First-principles data

Crystal  Symmetry  Method  Remark  Result
trigonal HfZrTi2S8  P3m1  DFT (LDA)  -  unit cell volume 228.3 Å³; number of formula units Z 1
tetragonal beryllium fluoride  P4_12_12  r²SCAN+rVV10  -  unit cell volume (Z = 4) 129.6 Å³
tetragonal ordered In0.5Al0.5S  I4/mcm  rev-vdW-DF2  -  unit cell volume 365.9 Å³; number of atoms in the cell 16; volume per atom 22.87 Å³
Hg4O2TeS  Cm  SOGGA  -  cell volume V (16 atoms) 343.1 Å³
cubic antimony nitride  P2_13  r²SCAN+rVV10  -  unit cell volume 139.0 Å³; number of formula units Z 4
orthorhombic AgInSeTe  I2_12_12_1  DFT (r2SCAN)  -  conventional cell volume 495.8 Å³; number of atoms in the cell 16
tetragonal Ca2Fe2OS2F2  I4/mmm  DFT (r2SCAN)  -  unit cell volume (Z = 2) 267.1 Å³
3R-tungsten disulfide  R3m  GFN1-xTB (tight binding)  -  conventional cell volume (hexagonal axes, Z = 3) 152.5 Å³
MgCdHg2Se4  Cm  DFT (r2SCAN)  -  cell volume V (16 atoms) 456.3 Å³; volume per atom 28.52 Å³
rhombohedral Sb2Se2Te  R3m  DFT (LDA)  -  volume of the unit cell (hexagonal axes, 15 atoms) 411.1 Å³
monoclinic Li2In2GeSe6  Cc  hybrid DFT (HSE06)  -  volume of the conventional unit cell 1176 Å³; number of formula units Z 4
orthorhombic In2BiSe  Imma  DFT-PBEsol  -  volume of the conventional unit cell (32 atoms) 870.8 Å³
tetragonal GdMg  P4/mmm  DFT (r2SCAN)  -  unit cell volume 56.52 Å³; number of formula units Z 1
cubic Rb2MoCl6  Fm-3m  DFT-PBE  -  unit cell volume 1049 Å³; number of formula units Z 4
monoclinic Ca2IrRhSi2  P2_1/m  DFT (r2SCAN)  -  unit-cell volume 235.6 Å³; number of atoms in the cell 12
triclinic PdGaTe4  P-1  DFT (r2SCAN)  doubtful: this method may have relaxed the cell to another structure than the given one  cell volume (6 atoms) 156.2 Å³; volume per atom 26.03 Å³